crystal & symmetry & case & method & result \\
\hline
Rb2UGeTe4 & P2/m & - & r2SCAN+rVV10 & me*[010] 2.8 m_e; electron effective mass along a direction 2° from [10−1] 10 m_e \\
La6WO12 & R-3 & at 300 K & DFT (r2SCAN) & frequency at 50% cumulative lattice thermal conductivity 53 cm-1; frequency at 90% cumulative lattice thermal conductivity 133 cm-1 \\